compound	space group	method	result
Pd8Bi2Se (palladium bismuth selenide)	C2/m	r2SCAN	N(E_F) with SOC 0.41 per eV per atom
intermetallic PtCu3Au	C2/c	r2SCAN	N(E_F) with SOC 0.32 per eV per atom
Ru2RhPt	P4mm	r2SCAN	N(E_F) with SOC 1.04 per eV per atom; cohesive energy with SOC 5.65 eV per atom
La5Ni2Bi	I4/mcm	r2SCAN	N(E_F) with SOC 0.89 per eV per atom
LaAgSbO	P4/nmm	r2SCAN	N(E_F) with SOC 0.27 per eV per atom
intermetallic Sr2Cu3Sn5	Ibam	r2SCAN	N(E_F) with SOC 0.35 per eV per atom
intermetallic Nb2V3W6	C2/m	r2SCAN	N(E_F) with SOC 0.61 per eV per atom; cohesive energy with SOC 6.60 eV per atom
intermetallic Ta2Pt9In	P4/mmm	r2SCAN	N(E_F) with SOC 0.51 per eV per atom
intermetallic NbPt9Zn2	P4/mmm	r2SCAN	N(E_F) with SOC 0.67 per eV per atom; cohesive energy with SOC 5.14 eV per atom
intermetallic Pd5Bi	C2/m	r2SCAN	N(E_F) with SOC 0.47 per eV per atom
intermetallic Zr4IrPd	P4/mcc	r2SCAN	N(E_F) with SOC 1.07 per eV per atom
intermetallic CoRh2Pt6	C2/m	r2SCAN	N(E_F) with SOC 1.00 per eV per atom; cohesive energy with SOC 5.16 eV per atom
Sn6PSe3S2	C2/m	r2SCAN+rVV10	N(E_F) with SOC 0.28 per eV per atom
Rb3Hg4F12 (rubidium mercury fluoride)	Im-3	r2SCAN	N(E_F) with SOC 0.28 per eV per atom
CoRh2TeO8	Cmmm	r2SCAN+U	N(E_F) with SOC 0.05 per eV per atom
intermetallic La4Pt3Au5	Pm	r2SCAN	N(E_F) with SOC 0.44 per eV per atom
Ag3SnTe2 (silver tin telluride)	C2/m	r2SCAN+rVV10	N(E_F) with SOC 0.07 per eV per atom
intermetallic Pd15PtCu4	P4/mmm	r2SCAN	N(E_F) with SOC 1.23 per eV per atom
intermetallic LaCoIr	C2/m	r2SCAN	N(E_F) with SOC 0.52 per eV per atom; cohesive energy with SOC 5.37 eV per atom
intermetallic CePtAl2	Cmcm	r2SCAN	N(E_F) with SOC 0.67 per eV per atom
intermetallic HfTi5Fe4	P4/mmm	r2SCAN	N(E_F) with SOC 0.55 per eV per atom; cohesive energy with SOC 4.91 eV per atom
intermetallic BaAu	Fm-3m	r2SCAN	N(E_F) with SOC 0.65 per eV per atom
Sr6Zn2Bi	Immm	r2SCAN	N(E_F) with SOC 0.57 per eV per atom
intermetallic RuBi4	P4/nbm	r2SCAN+rVV10	N(E_F) with SOC 0.60 per eV per atom
intermetallic Nb5Rh4Pt	P4/mmm	r2SCAN	N(E_F) with SOC 0.80 per eV per atom; cohesive energy with SOC 6.29 eV per atom
Mg2Pt5Ge	Pbam	r2SCAN	N(E_F) with SOC 0.13 per eV per atom
intermetallic Nb2Ir9Cu	P4/mmm	r2SCAN	N(E_F) with SOC 0.72 per eV per atom; cohesive energy with SOC 6.57 eV per atom
intermetallic HfV6Sn4	R-3m	r2SCAN	N(E_F) with SOC 0.42 per eV per atom
intermetallic SrY3Ir	P2_1/m	r2SCAN	N(E_F) with SOC 0.87 per eV per atom
Sc12Cu5Sn	Immm	r2SCAN	N(E_F) with SOC 0.63 per eV per atom
intermetallic Pt14CuGa	Amm2	r2SCAN	N(E_F) with SOC 1.21 per eV per atom
AgRh4Te8 (silver rhodium telluride)	F-43m	r2SCAN+rVV10	N(E_F) with SOC 0.46 per eV per atom